Calculated properties

| formula | space group | case | theory | result | experimental value |
|---|---|---|---|---|---|
| Rb$_{4}$C$_{12}$(CN$_{2}$) | P2/m, no. 10 | element: C | PET-MAD, harmonic (on a structure that the potential relaxed and DFT didn't) | frequency of the softest zone-centre optic mode with a machine-learning interatomic potential (negative when imaginary) 28 cm^-1; ω$_{max}$(Γ) (MLIP, no LO-TO splitting) 1977 cm^-1; lowest cell-doubling zone-boundary phonon frequency (MLIP, imaginary modes shown as negative) -20 cm^-1; frequency of the most unstable phonon mode with a machine-learned interatomic potential (negative, or 0 if all modes are stable) -20 cm^-1; upper limit of the phonon spectrum predicted by an ML potential 2003 cm^-1 | - |
| Cs$_{2}$PoCl$_{6}$ | Fm$\bar{3}$m, no. 225 | - | the RPA on formation and cohesion (on PBEsol's orbitals) | ΔE$_{f}$^RPA -1.55 eV/atom; E$_{coh}$ (RPA) 2.64 eV/atom | - |
| BeMoO$_{4}$ | F$\bar{4}$3m, no. 216 | - | r2SCAN meta-GGA | bulk elastic modulus 88 GPa | - |
| BaMg$_{2}$Sb$_{2}$ | I4/mmm, no. 139 | - | r2SCAN+rVV10 | ρ$_{calc}$ 4.68 g/cm³; decomposition energy (negative if stable) 37 meV per atom; cohesive energy E$_{c}$ 3.21 eV/atom | BaMg2Sb2 (Al2CaSi2 type, P-3m1): density = 4.47 g/cm³ (X-ray density) |